First-principles data

Mn2As in P4/nmm by DFT (LDA) -> cell volume (6 atoms) 73.02 Å³
LuScB₂O₆ in R3̄ by DFT (PBEsol) -> cell volume V (hexagonal axes) 316.3 Å³, number of formula units Z 3
cuprite Cu₂O by r²SCAN+rVV10 -> volume of the conventional unit cell 75.66 Å³, number of formula units Z 2, volume per atom 12.61 Å³
Y4ZrRuRhN in C2 by DFT (PBEsol) -> conventional cell volume (32 atoms) 662.4 Å³, volume per atom 20.70 Å³
InZnAs in F4̄3m by DFT (PBEsol) -> unit cell volume (Z = 4) 276.9 Å³
Ru₅Pt₃ in C2/m by DFT (r2SCAN) -> volume of the conventional unit cell (16 atoms) 226.8 Å³
MnVO₄ in Cmmm by PET-OMat-S (machine-learned potential) -> unit cell volume (Z = 2) 120.5 Å³
graphite (C) in P6₃/mmc by rev-vdW-DF2 -> cell volume 34.60 Å³, number of atoms in the cell 4, volume per atom 8.650 Å³
KLiBi2O6 in R32 by DFT (PBEsol) -> cell volume V (hexagonal axes) 407.8 Å³, number of formula units Z 3
BaMgZn₂Si₂ in P3̄m1 by DFT (r2SCAN) -> unit cell volume (Z = 1) 127.7 Å³
PtV₅F₂₄ in P1̄ by r²SCAN+rVV10 -> unit cell volume (Z = 1) 360.9 Å³
Al₂SbP in I4̄2d by r²SCAN+rVV10 -> unit cell volume 389.3 Å³, number of formula units Z 4
TiO₂ in C222₁ by DFT (PBEsol) -> volume of the unit cell 582.1 Å³, number of formula units Z 8
Mg₂Ag₅In in Pbam by DFT (r2SCAN) -> volume of the unit cell 290.6 Å³, number of formula units Z 2, volume per atom 18.16 Å³
W₂AlC in Cm by DFT (PBEsol) -> cell volume (Z = 2) 103.5 Å³
CaSiN₂ in I4̄2d by r²SCANh -> unit-cell volume (Z = 4) 190.7 Å³